Formula  Space group  Case  Functional  Result
SrMnOF₄  #11  -  a learned potential, harmonic, on a structure that the potential relaxed and DFT didn't  lowest Γ-point optical phonon frequency from a machine-learned potential (negative if imaginary) -158 1/cm; highest Γ-point phonon frequency without LO-TO splitting (machine-learning potential) 941 1/cm; lowest cell-doubling zone-boundary phonon frequency (MLIP, imaginary modes shown as negative) -157 1/cm; wavenumber of the largest imaginary mode from a machine-learned force field (written as negative, 0 if absent) -158 1/cm; phonon ω_max (MLIP) 969 1/cm
BaNi₂GeP  #62  -  PET-MAD, harmonic (on a structure that the potential relaxed and DFT didn't)  lowest Γ-point optical phonon frequency from a machine-learned potential (negative if imaginary) 43 1/cm; highest Γ-point phonon frequency without LO-TO splitting (machine-learning potential) 391 1/cm; lowest cell-doubling zone-boundary phonon frequency (MLIP, imaginary modes shown as negative) 25 1/cm; wavenumber of the largest imaginary mode from a machine-learned force field (written as negative, 0 if absent) 0 1/cm; phonon ω_max (MLIP) 396 1/cm; average vibrational frequency calculated with a machine-learned force field 182 1/cm
potassium thiogallate  #15  -  a learned potential, harmonic, on a structure that the potential relaxed and DFT didn't  lowest Γ-point optical phonon frequency from a machine-learned potential (negative if imaginary) 32 1/cm; highest Γ-point phonon frequency without LO-TO splitting (machine-learning potential) 408 1/cm; lowest cell-doubling zone-boundary phonon frequency (MLIP, imaginary modes shown as negative) 19 1/cm; wavenumber of the largest imaginary mode from a machine-learned force field (written as negative, 0 if absent) 0 1/cm; phonon ω_max (MLIP) 412 1/cm; average vibrational frequency calculated with a machine-learned force field 196 1/cm
Sn₃Sb₂Te₃  #123  -  a learned potential, harmonic, on a structure that the potential relaxed and DFT didn't  lowest Γ-point optical phonon frequency from a machine-learned potential (negative if imaginary) -118 1/cm; highest Γ-point phonon frequency without LO-TO splitting (machine-learning potential) 119 1/cm; lowest cell-doubling zone-boundary phonon frequency (MLIP, imaginary modes shown as negative) -113 1/cm; wavenumber of the largest imaginary mode from a machine-learned force field (written as negative, 0 if absent) -118 1/cm; phonon ω_max (MLIP) 147 1/cm
ordered YSn₀.₇₅Si₀.₂₅  #38  -  PET-OMAD, harmonic, on a structure that the potential relaxed and DFT didn't  lowest Γ-point optical phonon frequency from a machine-learned potential (negative if imaginary) 69 1/cm; highest Γ-point phonon frequency without LO-TO splitting (machine-learning potential) 268 1/cm; lowest cell-doubling zone-boundary phonon frequency (MLIP, imaginary modes shown as negative) 35 1/cm; wavenumber of the largest imaginary mode from a machine-learned force field (written as negative, 0 if absent) 0 1/cm; phonon ω_max (MLIP) 271 1/cm; average vibrational frequency calculated with a machine-learned force field 141 1/cm
Ti3C2O  P63/mmc  element: O  a learned potential, harmonic, on a structure that the potential relaxed and DFT didn't  lowest Γ-point optical phonon frequency from a machine-learned potential (negative if imaginary) 73 1/cm; highest Γ-point phonon frequency without LO-TO splitting (machine-learning potential) 684 1/cm; lowest cell-doubling zone-boundary phonon frequency (MLIP, imaginary modes shown as negative) 49 1/cm; wavenumber of the largest imaginary mode from a machine-learned force field (written as negative, 0 if absent) 0 1/cm; phonon ω_max (MLIP) 715 1/cm; average vibrational frequency calculated with a machine-learned force field 417 1/cm
CaPt4Si4  I4/m  element: Ca  PET-MAD, harmonic (on a structure that the potential relaxed and DFT didn't)  lowest Γ-point optical phonon frequency from a machine-learned potential (negative if imaginary) -50 1/cm; highest Γ-point phonon frequency without LO-TO splitting (machine-learning potential) 452 1/cm; lowest cell-doubling zone-boundary phonon frequency (MLIP, imaginary modes shown as negative) -55 1/cm; wavenumber of the largest imaginary mode from a machine-learned force field (written as negative, 0 if absent) -55 1/cm; phonon ω_max (MLIP) 452 1/cm
monocalcium aluminate  #14  -  a learned potential, harmonic, on a structure that the potential relaxed and DFT didn't  lowest Γ-point optical phonon frequency from a machine-learned potential (negative if imaginary) 76 1/cm; highest Γ-point phonon frequency without LO-TO splitting (machine-learning potential) 907 1/cm; lowest cell-doubling zone-boundary phonon frequency (MLIP, imaginary modes shown as negative) 57 1/cm; phonon ω_max (MLIP) 953 1/cm; average vibrational frequency calculated with a machine-learned force field 448 1/cm; upper-to-lower edge frequency ratio of the lowest phonon band gap (machine-learning potential, 1 if no gap) 1.06
Li₃LaCrN₃  #148  -  PET-OMat, harmonic, on a structure that the potential relaxed and DFT didn't  lowest Γ-point optical phonon frequency from a machine-learned potential (negative if imaginary) 80 1/cm; highest Γ-point phonon frequency without LO-TO splitting (machine-learning potential) 738 1/cm; lowest cell-doubling zone-boundary phonon frequency (MLIP, imaginary modes shown as negative) 64 1/cm; wavenumber of the largest imaginary mode from a machine-learned force field (written as negative, 0 if absent) 0 1/cm; phonon ω_max (MLIP) 738 1/cm; average vibrational frequency calculated with a machine-learned force field 366 1/cm
LiCd2BrCl4  R3m  -  a learned potential, harmonic, on a structure that the potential relaxed and DFT didn't  lowest Γ-point optical phonon frequency from a machine-learned potential (negative if imaginary) 18 1/cm; highest Γ-point phonon frequency without LO-TO splitting (machine-learning potential) 457 1/cm; lowest cell-doubling zone-boundary phonon frequency (MLIP, imaginary modes shown as negative) 9 1/cm; wavenumber of the largest imaginary mode from a machine-learned force field (written as negative, 0 if absent) 0 1/cm; phonon ω_max (MLIP) 525 1/cm; average vibrational frequency calculated with a machine-learned force field 160 1/cm